Simulation summary

MnNi6Rh2 (C2/m, #12) | r2SCAN + SOC | spin magnetization: 1.06 T
YPdGa2 (Cmcm) | r²SCAN | elastic stiffness constant C44: 62.5 GPa | elastic stiffness constant C55: 80.6 GPa | elastic stiffness constant C66: 43.3 GPa
MgTiCo2 (P4/mmm) | r²SCAN | ρλ along the worst axis: 49.8 ×10⁻¹⁶ Ω m²
(11-20) Hf5CuSb3 surface (P6_3/mcm, #193) | r²SCAN | workfunction: 4.13 eV
NaCSO3Cl3·H2O (P21/c) | r2SCAN+rVV10 | elastic stiffness constant C44: 9.4 GPa | elastic stiffness constant C55: 7.7 GPa | elastic stiffness constant C66: 5.8 GPa | elastic stiffness constant C15: -1.8 GPa | elastic stiffness constant C25: -1.1 GPa | elastic stiffness constant C35: -2.6 GPa
C12H38CuO14S8 (P-1, #2) | r2SCAN+rVV10 | m(Cu): 0.69 Bohr magnetons
VNi2Pd6 (C2/m) | r²SCAN | N(E_F): 0.93 per eV per atom
YAgSnSe3 (Cmcm, #63) | HSE | theoretical direct gap E_g^dir: 2.19 eV | theoretical band gap with SOC: 1.41 eV | theoretical spin-orbit-corrected direct band-gap energy: 2.10 eV